Simulation summary

Ti<sub>2</sub>CuAl [Pmmm, #47]; BEEF-vdW; unit cell volume 61.34 Å³; number of formula units Z 1; volume per atom 15.34 Å³
HfSnGe<sub>4</sub>Si<sub>2</sub>O<sub>16</sub> [C2/m, #12]; PET-OMAD-S+D3(BJ) (machine-learned potential); unit cell volume (48 atoms) 459.7 Å³
Sn<sub>2</sub>Si<sub>3</sub>Ge<sub>3</sub> [Cm, #8]; Hartree-Fock+SOC; unit cell volume 404.7 Å³; number of formula units Z 2; volume per atom 25.30 Å³
RbNbO3 [R3m]; PBEsol; unit cell volume (hexagonal axes, Z = 3) 201.4 Å³
Hf<sub>4</sub>Ni<sub>3</sub>Au [Pm, #6]; SevenNet-l3i5 (machine-learned potential); unit cell volume (8 atoms) 138.5 Å³
BiVO<sub>2</sub>(SeO<sub>3</sub>)<sub>2</sub> [P2<sub>1</sub>/c, #14]; optB86b-vdW; unit cell volume (Z = 8) 1322 Å³
ordered Hf<sub>0.75</sub>Ti<sub>0.25</sub>O<sub>2</sub> [I-42m, #121]; PET-OMat-S+D3(BJ) (machine-learned potential); unit cell volume (24 atoms) 260.4 Å³
LiLaP<sub>2</sub>O<sub>7</sub> [I-4m2, #119]; LDA; unit cell volume 224.7 Å³; number of atoms in the cell 22
VFeAs2 [P2_1/m]; r2SCAN; unit cell volume 122.0 Å³; number of formula units Z 2
Mg<sub>4</sub>HgSSe<sub>4</sub> [R3m, #160]; r2SCAN; unit cell volume (hexagonal axes) 785.4 Å³; number of formula units Z 3
RhNi<sub>5</sub>Cu<sub>2</sub>Al<sub>8</sub> [Cmmm, #65]; PBE; unit cell volume 402.3 Å³; number of atoms in the cell 32
Cu<sub>7</sub>InCr<sub>8</sub>O<sub>32</sub> [P-1, #2]; r2SCAN+U; unit cell volume (Z = 1) 574.6 Å³
InGa3As4 [Pmm2]; PET-OMat-S (machine-learned potential); unit cell volume 201.7 Å³; number of formula units Z 1; volume per atom 25.21 Å³
La2Pd4Pt2Si [C2/m]; r2SCAN; unit cell volume (Z = 2) 337.6 Å³
Zr<sub>2</sub>Si<sub>2</sub>TeSe [P4mm, #99]; HSE06; unit cell volume 122.3 Å³; number of atoms in the cell 6
DyPr<sub>2</sub>Ni<sub>3</sub>Ge<sub>6</sub> [R-3m, #166]; PBE; unit cell volume (hexagonal axes) 649.1 Å³; number of formula units Z 3
LaZn3O4 [Pm-3n]; HSE06; unit cell volume (16 atoms) 202.4 Å³
Nb<sub>4</sub>N<sub>2</sub>SnS [P-6m2, #187]; PBEsol; unit cell volume (Z = 1) 113.9 Å³
BeHfN<sub>2</sub> [R-3m, #166]; r2SCAN; unit cell volume (hexagonal axes) 147.7 Å³; number of atoms in the cell 12
YGe<sub>3</sub> [Cmcm, #63]; HISS; unit cell volume (Z = 4) 326.2 Å³; volume per atom 20.39 Å³
Cs2Pb2Cl3Br3 [P-4m2]; PET-MAD-S 1.6 (machine-learned potential); unit cell volume 392.7 Å³; number of atoms in the cell 10; volume per atom 39.27 Å³
SrCaPb [Pnma, #62]; r2SCAN; unit cell volume (Z = 4) 427.8 Å³
LaO(O<sub>2</sub>) [C2/m, #12]; r2SCAN+rVV10; unit cell volume 211.4 Å³; number of atoms in the cell 16
Nb<sub>3</sub>SbS<sub>6</sub> [P-62m, #189]; r2SCAN+rVV10; unit cell volume (Z = 1) 203.0 Å³